compound	symmetry	theory	result
Zn$_5$GaAl$_6$ intermetallic	C2/m, no. 12	DFT (r2SCAN)	gallium electric field gradient (V$_{zz}$) -3.16 ×10²¹ V/m²; asymmetry parameter of the electric field gradient at Ga 0.00; size of the Ga NMR quadrupolar coupling C$_Q$ 13.1 MHz; position of the highest-frequency peak in the gallium NQR spectrum 6.54 MHz
C$_3$H$_3$MnNaO$_6$	P2$_1$3, no. 198	r2SCAN+U+rVV10	carbon electric field gradient (V$_{zz}$) 4.01 ×10²¹ V/m²; asymmetry parameter of the electric field gradient at C 0.41
BaLa$_5$Zn$_4$ intermetallic	P4/mmm, no. 123	DFT (r2SCAN)	barium electric field gradient (V$_{zz}$) -7.67 ×10²¹ V/m²; asymmetry parameter of the electric field gradient at Ba 0.00; size of the Ba NMR quadrupolar coupling C$_Q$ 43.8 MHz; position of the highest-frequency peak in the barium NQR spectrum 21.9 MHz
barium monogermanide	I4$_1$/amd, no. 141	DFT (r2SCAN)	barium electric field gradient (V$_{zz}$) -3.94 ×10²¹ V/m²; asymmetry parameter of the electric field gradient at Ba 0.50; size of the Ba NMR quadrupolar coupling C$_Q$ 22.5 MHz; position of the highest-frequency peak in the barium NQR spectrum 11.7 MHz; germanium electric field gradient (V$_{zz}$) -14.0 ×10²¹ V/m²; asymmetry parameter of the electric field gradient at Ge 0.93
RbScGeBr6	P312	r2SCAN+rVV10	bromine electric field gradient (V$_{zz}$) -14.2 ×10²¹ V/m²; asymmetry parameter of the electric field gradient at Br 0.46; size of the Br NMR quadrupolar coupling C$_Q$ 106 MHz; position of the highest-frequency peak in the bromine NQR spectrum 54.7 MHz
C$_{24}$H$_{20}$Cl$_2$CuN$_4$O$_4$	P$\bar{1}$, no. 2	r2SCAN+rVV10	copper electric field gradient (V$_{zz}$) -8.87 ×10²¹ V/m²; asymmetry parameter of the electric field gradient at Cu 0.48; size of the Cu NMR quadrupolar coupling C$_Q$ 47.2 MHz; position of the highest-frequency peak in the copper NQR spectrum 24.5 MHz; chlorine electric field gradient (V$_{zz}$) 2.35 ×10²¹ V/m²; asymmetry parameter of the electric field gradient at Cl 1
Ag$_5$ZnAl intermetallic	Cmcm, no. 63	DFT (r2SCAN)	zinc electric field gradient (V$_{zz}$) -5.40 ×10²¹ V/m²; asymmetry parameter of the electric field gradient at Zn 0.40; size of the Zn NMR quadrupolar coupling C$_Q$ 15.9 MHz; position of the highest-frequency peak in the zinc NQR spectrum 4.64 MHz; aluminum electric field gradient (V$_{zz}$) 2.59 ×10²¹ V/m²; asymmetry parameter of the electric field gradient at Al 0.32
C$_7$H$_5$FeNO$_5$	P2$_1$/c, no. 14	r2SCAN+rVV10	nitrogen electric field gradient (V$_{zz}$) -7.06 ×10²¹ V/m²; asymmetry parameter of the electric field gradient at N 0.12; size of the N NMR quadrupolar coupling C$_Q$ 3.49 MHz; position of the highest-frequency peak in the nitrogen NQR spectrum 2.72 MHz; iron electric field gradient (V$_{zz}$) 13.2 ×10²¹ V/m²; asymmetry parameter of the electric field gradient at Fe 0.82
manganese indium tin selenide (MnIn$_4$SnSe$_8$)	R3m, no. 160	r2SCAN+rVV10	manganese electric field gradient (V$_{zz}$) 0.25 ×10²¹ V/m²; asymmetry parameter of the electric field gradient at Mn 0.00; size of the Mn NMR quadrupolar coupling C$_Q$ 1.96 MHz; position of the highest-frequency peak in the manganese NQR spectrum 0.587 MHz; tin electric field gradient (V$_{zz}$) -1.29 ×10²¹ V/m²; asymmetry parameter of the electric field gradient at Sn 0.00
Ag(BF$_4$)$_2$	C2/m, no. 12	r2SCAN+rVV10	silver electric field gradient (V$_{zz}$) 24.4 ×10²¹ V/m²; asymmetry parameter of the electric field gradient at Ag 0.20; boron electric field gradient (V$_{zz}$) 0.90 ×10²¹ V/m²; asymmetry parameter of the electric field gradient at B 0.69; size of the B NMR quadrupolar coupling C$_Q$ 0.888 MHz; position of the highest-frequency peak in the boron NQR spectrum 0.478 MHz
BaNiIO$_6$	P312, no. 149	DFT (r2SCAN)	barium electric field gradient (V$_{zz}$) -16.6 ×10²¹ V/m²; asymmetry parameter of the electric field gradient at Ba 0.06; size of the Ba NMR quadrupolar coupling C$_Q$ 94.7 MHz; position of the highest-frequency peak in the barium NQR spectrum 47.4 MHz; nickel electric field gradient (V$_{zz}$) 9.40 ×10²¹ V/m²; asymmetry parameter of the electric field gradient at Ni 0.26
monoclinic CsCuCdO2	P2/c, no. 13	DFT (r2SCAN)	cesium electric field gradient (V$_{zz}$) -7.57 ×10²¹ V/m²; asymmetry parameter of the electric field gradient at Cs 0.96; size of the Cs NMR quadrupolar coupling C$_Q$ 0.628 MHz; position of the highest-frequency peak in the cesium NQR spectrum 0.121 MHz; copper electric field gradient (V$_{zz}$) -9.98 ×10²¹ V/m²; asymmetry parameter of the electric field gradient at Cu 0.22
YFeRh$_4$Ga$_2$ intermetallic	P4/mmm, no. 123	DFT (r2SCAN)	yttrium electric field gradient (V$_{zz}$) 1.88 ×10²¹ V/m²; asymmetry parameter of the electric field gradient at Y 0.00; iron electric field gradient (V$_{zz}$) 0.08 ×10²¹ V/m²; asymmetry parameter of the electric field gradient at Fe 0.00; rhodium electric field gradient (V$_{zz}$) -2.53 ×10²¹ V/m²; asymmetry parameter of the electric field gradient at Rh 0.69
silicon hexaboride	R$\bar{3}$m, no. 166	DFT (r2SCAN)	silicon electric field gradient (V$_{zz}$) 9.27 ×10²¹ V/m²; asymmetry parameter of the electric field gradient at Si 0.00
potassium copper zirconium fluoride (KCuZrF$_7$)	Cmcm, no. 63	r2SCAN+U	potassium electric field gradient (V$_{zz}$) 2.12 ×10²¹ V/m²; asymmetry parameter of the electric field gradient at K 0.46; size of the K NMR quadrupolar coupling C$_Q$ 3.09 MHz; position of the highest-frequency peak in the potassium NQR spectrum 1.60 MHz; copper electric field gradient (V$_{zz}$) -22.2 ×10²¹ V/m²; asymmetry parameter of the electric field gradient at Cu 0.69
Sc$_2$Mo intermetallic	P4/nmm, no. 129	DFT (r2SCAN)	molybdenum electric field gradient (V$_{zz}$) 6.82 ×10²¹ V/m²; asymmetry parameter of the electric field gradient at Mo 0.00; size of the Mo NMR quadrupolar coupling C$_Q$ 3.63 MHz; position of the highest-frequency peak in the molybdenum NQR spectrum 1.09 MHz
gold gallium sulfide (AuGaS$_2$)	Pc, no. 7	DFT (r2SCAN)	gallium electric field gradient (V$_{zz}$) -6.32 ×10²¹ V/m²; asymmetry parameter of the electric field gradient at Ga 0.58; size of the Ga NMR quadrupolar coupling C$_Q$ 26.1 MHz; position of the highest-frequency peak in the gallium NQR spectrum 13.8 MHz
La$_2$NI$_2$F	Ibam, no. 72	r2SCAN+rVV10	lanthanum electric field gradient (V$_{zz}$) 13.7 ×10²¹ V/m²; asymmetry parameter of the electric field gradient at La 0.09; size of the La NMR quadrupolar coupling C$_Q$ 68.2 MHz; position of the highest-frequency peak in the lanthanum NQR spectrum 14.6 MHz; nitrogen electric field gradient (V$_{zz}$) 0.79 ×10²¹ V/m²; asymmetry parameter of the electric field gradient at N 0.72
FeBr$_2$F$_2$	Cmmm, no. 65	r2SCAN+U+rVV10	iron electric field gradient (V$_{zz}$) -2.91 ×10²¹ V/m²; asymmetry parameter of the electric field gradient at Fe 0.06; bromine electric field gradient (V$_{zz}$) 45.1 ×10²¹ V/m²; asymmetry parameter of the electric field gradient at Br 0.89; size of the Br NMR quadrupolar coupling C$_Q$ 337 MHz; position of the highest-frequency peak in the bromine NQR spectrum 190 MHz
hexagonal HoCo3Cu2	P6/mmm, no. 191	DFT (r2SCAN)	cobalt electric field gradient (V$_{zz}$) 4.97 ×10²¹ V/m²; asymmetry parameter of the electric field gradient at Co 0.42; size of the Co NMR quadrupolar coupling C$_Q$ 50.5 MHz; position of the highest-frequency peak in the cobalt NQR spectrum 10.6 MHz; copper electric field gradient (V$_{zz}$) -5.85 ×10²¹ V/m²; asymmetry parameter of the electric field gradient at Cu 0.00
silver lead fluoride (Ag$_2$PbF$_6$)	P$\bar{1}$, no. 2	r2SCAN+rVV10	silver electric field gradient (V$_{zz}$) -10.5 ×10²¹ V/m²; asymmetry parameter of the electric field gradient at Ag 0.52; lead electric field gradient (V$_{zz}$) -21.9 ×10²¹ V/m²; asymmetry parameter of the electric field gradient at Pb 0.46
Fe$_6$CoPt intermetallic	R$\bar{3}$m, no. 166	DFT (r2SCAN)	cobalt electric field gradient (V$_{zz}$) 0.33 ×10²¹ V/m²; asymmetry parameter of the electric field gradient at Co 0.00; size of the Co NMR quadrupolar coupling C$_Q$ 3.36 MHz; position of the highest-frequency peak in the cobalt NQR spectrum 0.721 MHz
Mg2Ir5GaB2	P4/mbm	DFT (r2SCAN)	magnesium electric field gradient (V$_{zz}$) 0.50 ×10²¹ V/m²; asymmetry parameter of the electric field gradient at Mg 0.93; size of the Mg NMR quadrupolar coupling C$_Q$ 2.42 MHz; position of the highest-frequency peak in the magnesium NQR spectrum 0.648 MHz; gallium electric field gradient (V$_{zz}$) 4.62 ×10²¹ V/m²; asymmetry parameter of the electric field gradient at Ga 0.00
CoIn$_3$ intermetallic	Pnma, no. 62	DFT (r2SCAN)	cobalt electric field gradient (V$_{zz}$) -2.42 ×10²¹ V/m²; asymmetry parameter of the electric field gradient at Co 0.67; size of the Co NMR quadrupolar coupling C$_Q$ 24.5 MHz; position of the highest-frequency peak in the cobalt NQR spectrum 5.01 MHz
Mg$_3$AgAu$_2$ intermetallic	P4/mmm, no. 123	DFT (r2SCAN)	silver electric field gradient (V$_{zz}$) 0.79 ×10²¹ V/m²; asymmetry parameter of the electric field gradient at Ag 0.00
europium protactinium arsenide (EuPaAs$_2$)	R$\bar{3}$m, no. 166	r2SCAN+rVV10	europium electric field gradient (V$_{zz}$) -2.38 ×10²¹ V/m²; asymmetry parameter of the electric field gradient at Eu 0.00; size of the Eu NMR quadrupolar coupling C$_Q$ 51.9 MHz; position of the highest-frequency peak in the europium NQR spectrum 15.6 MHz; arsenic electric field gradient (V$_{zz}$) 0.96 ×10²¹ V/m²; asymmetry parameter of the electric field gradient at As 0.00
VTeS$_2$	P2/m, no. 10	r2SCAN+rVV10	tellurium electric field gradient (V$_{zz}$) -52.6 ×10²¹ V/m²; asymmetry parameter of the electric field gradient at Te 0.32
sodium iron nitride (Na$_2$FeN$_2$)	Ibam, no. 72	DFT (r2SCAN)	nitrogen electric field gradient (V$_{zz}$) -2.69 ×10²¹ V/m²; asymmetry parameter of the electric field gradient at N 0.66; size of the N NMR quadrupolar coupling C$_Q$ 1.33 MHz; position of the highest-frequency peak in the nitrogen NQR spectrum 1.22 MHz
Bi$_4$Se$_5$S	C2/m, no. 12	r2SCAN+rVV10	sulfur electric field gradient (V$_{zz}$) -6.12 ×10²¹ V/m²; asymmetry parameter of the electric field gradient at S 0.04; size of the S NMR quadrupolar coupling C$_Q$ 10.3 MHz; position of the highest-frequency peak in the sulfur NQR spectrum 5.14 MHz
Rb2K2IrO4	C2/m	DFT (r2SCAN)	rubidium electric field gradient (V$_{zz}$) 9.18 ×10²¹ V/m²; asymmetry parameter of the electric field gradient at Rb 0.44; size of the Rb NMR quadrupolar coupling C$_Q$ 29.6 MHz; position of the highest-frequency peak in the rubidium NQR spectrum 15.3 MHz; potassium electric field gradient (V$_{zz}$) 3.63 ×10²¹ V/m²; asymmetry parameter of the electric field gradient at K 0.66
α-boron suboxide	-	DFT (r2SCAN)	oxygen electric field gradient (V$_{zz}$) -14.5 ×10²¹ V/m²; asymmetry parameter of the electric field gradient at O 0.00; size of the O NMR quadrupolar coupling C$_Q$ 9.00 MHz; position of the highest-frequency peak in the oxygen NQR spectrum 2.70 MHz
SrAl$_2$O(BO$_3$)$_2$	R$\bar{3}$c, no. 167	DFT (r2SCAN)	strontium electric field gradient (V$_{zz}$) -4.30 ×10²¹ V/m²; asymmetry parameter of the electric field gradient at Sr 0.00; size of the Sr NMR quadrupolar coupling C$_Q$ 31.7 MHz; position of the highest-frequency peak in the strontium NQR spectrum 5.28 MHz; aluminum electric field gradient (V$_{zz}$) -3.00 ×10²¹ V/m²; asymmetry parameter of the electric field gradient at Al 0.00